First-principles data

r²SCAN+rVV10 gives La4 P1 S2 Se1 [P2/m, #10] an unscreened plasma energy of the conduction electrons of 4.15 eV, a lowest principal unscreened plasma frequency of 3.68 eV, a lowest plasmon frequency of 1.91 eV, a width of the transparency window above the plasmon of 0.00 eV, a solar absorptance of an opaque sample of 48 % and a visible light transmission (VLT) through a 10 nm film of 81 %. r²SCAN+rVV10 predicts that Hf₆NbC₇ (hafnium niobium carbide) [R3̄m, #166] has an electronic DOS in a window of about ±0.4 eV centered on the Fermi energy of 0.178 states/eV per atom.